DFT results

Mg2IrCu (P4/mmm) was studied in DFT-r2SCAN, where its plasma frequency equals 6.25 eV, its rms Fermi velocity equals 8.50 ×10⁵ m/s, its resistivity times mean free path equals 11.1 ×10⁻¹⁶ Ω m², its lowest plasma frequency equals 3.67 eV, its highest plasma frequency equals 7.20 eV and its resistivity times mean free path along best axis equals 8.43 ×10⁻¹⁶ Ω m².
Within DFT-r2SCAN, VFePdPt (I-4m2) is found to have a volume of 14.1 Å³ per atom.
The (010) surface of CuPtO2 (Pmna) was studied in DFT-r2SCAN, where its surface energy equals 1.45 J/m².
cubic VH2(111) on an orthorhombic TiSi(110) substrate was studied in r2SCAN+rVV10, where its work of separation equals 2.21 J/m², its shortest distance across equals 1.80 Å and its contact potential equals 0.43 eV.
Ba2MnNpS6 (C2/m) was studied in r2SCAN shifted to the HSE06 gap, where its refractive index at long wavelengths equals 4.11, its electronic permittivity equals 16.9, its refractive index at 589 nm equals 2.83, its birefringence at long wavelengths equals 0.119, its birefringence at 589 nm equals 0.373 and its onset of direct absorption at 1 per μm equals 0.46 eV.
Within DFT-r2SCAN, BiZnVO5 (P2_1/c) is found to have a mean Bader charge (Bi) of 1.98 e, a mean Bader charge (Zn) of 1.43 e, a mean Bader charge (V) of 2.25 e and a mean Bader charge (O) of -1.13 e.
the monoclinic HfO2(111)/rhombohedral LaCuO2(01-12) interface was studied in r2SCAN+rVV10 with HSE06 band edges, where its valence offset (film less substrate) equals -1.19 eV and its conduction offset (film less substrate) equals 0.660 eV.
Sr2N2S (I4_1/amd) was studied in DFT-r2SCAN, where its energy of formation equals -1.36 eV per atom.
Ni2FeO4 (Fd-3m) was studied in r2SCAN+U, where its net moment equals 0.29 μB per atom.
Within PBEsol + spin-orbit coupling, NaCl-type lanthanum antimonide is found to have a highest phonon energy of 19 meV.
Sr3Ti2NbO9 (P-3m1) was studied in DFT-HSE06, where its calculated band gap equals 0.00 eV.
Within DFT-r2SCAN, CdZn2F6 (C2/m) is found to have an energy above hull of 39 meV/atom, a cohesive energy of 3.55 eV/atom and a density of 4.97 g/cm³.
BaHg4F12 (Im-3m) was studied in DFT-r2SCAN, where its permittivity at 633 nm (ε1) equals 0.22 and its permittivity at 633 nm (ε2) equals 0.50.
Within DFT-r2SCAN, VW3Cr4 (P4/mmm) is found to have a magnetisation of 0.099 T and a spin polarisation at Fermi level of -27 %.
Within DFT-r2SCAN, TlCoTiS3 (P2_1/m) is found to have a distance to the next valence band of its spin of 0.20 eV.
Within r2SCAN+U, Sr2UPuO6 (P2_1/c) is found to have a calculated least direct gap of 1.47 eV and a calculated band gap with spin-orbit coupling of 1.04 eV.
Within OFR2, Lu2Mo2C3 (C2/m) (+1.5% (001) biaxial strain, out-of-plane dimension fixed) is found to have a density of states within about 0.2 eV of the Fermi level of 0.330 states/eV per atom.
SrCa2Mg3 (P4/mmm) was studied in DFT-r2SCAN, where its volume equals 33.2 Å³ per atom.
Within DFT-r2SCAN, SrRh2Zn9 (I41/amd) is found to have an interband ε2 (3 eV) of 12 and an interband ε2 (5 eV) of 5.0.
Within DFT (LDA), Ag4OSe (P4mm) (remark: doubtful: it relaxed to a cell whose proportions differ from the given one's by over 8%; without LO-TO splitting) is found to have a top optical phonon of 414 cm⁻¹.
Ti6Pt5Ga (C2/m) was studied in DFT-r2SCAN, where its states at the Fermi level per eV per atom of its element (Ti 3d) equals 0.81, its states at the Fermi level per eV per atom of its element (Pt 5d) equals 0.22, its states at the Fermi level per eV per atom of its element (Ga 4s) equals 0.027 and its states at the Fermi level per eV per atom of its element (Ga 4p) equals 0.17.
MgCu6Al6 (Immm) was studied in DFT-r2SCAN, where its permittivity at 633 nm (ε1) equals -6.5 and its permittivity at 633 nm (ε2) equals 26.
Within DFT-r2SCAN, ScNiPt6 (P4/mmm) is found to have a states at the Fermi level of 0.94 per eV per atom.
lithium peroxide (Li2O2) (Pnma) (at 300 kelvin) was studied in DFT-r2SCAN, where its median free path (heat carriers) equals 7.5 nm, its median speed (heat carriers) equals 6.1 km/s and its median lifetime (heat carriers) equals 1.3 ps.
Within HSE06 + spin-orbit coupling, electrons in ZnSb2 (P2_1/c) is found to have a highest power factor over relaxation time (300 K) of 12 ×10¹⁰ W/(m K² s), a highest power factor over relaxation time (600 K) of 30 ×10¹⁰ W/(m K² s) and a highest power factor over relaxation time (900 K) of 43 ×10¹⁰ W/(m K² s).
Within r2SCAN+rVV10, FrLiZnSe2 (I-4m2) is found to have a volume of 26.0 Å³ per atom.
La2NbIr4Si3 (P-4m2) was studied in DFT-r2SCAN, where its net spin moment (with spin-orbit coupling) equals 0.00 μB per formula unit.
Sr2Mn(PO4)(P2O7) (P2_1/c) was studied in r2SCAN+U, where its nearest neighbours (P–O) equals 1.49 Å, its nearest neighbours (Mn–O) equals 1.91 Å and its nearest neighbours (Sr–O) equals 2.40 Å.
Within DFT-r2SCAN, a V3Si contact on Ge(100) is found to have an interface energy of 0.84 J/m².
Within HSE06 + spin-orbit coupling, W2MoSe4S2 (P3m1) is found to have a undoped conductivity over relaxation time (600 K) of 0.0014 ×10¹⁸ per Ω m s and a undoped conductivity over relaxation time (900 K) of 0.034 ×10¹⁸ per Ω m s.
Within PET-OMat-S+D3(BJ) (machine-learned potential), Rb2AuCuTe2 (C2/m) is found to have a lowest optical phonon at the zone centre (negative if imaginary) of 16.55 cm⁻¹.
HgCrF5 (C2/c) was studied in r2SCAN+U, where its mean Bader basin volume (Hg) equals 18.2 Å³, its mean Bader basin volume (Cr) equals 7.5 Å³ and its mean Bader basin volume (F) equals 14.5 Å³.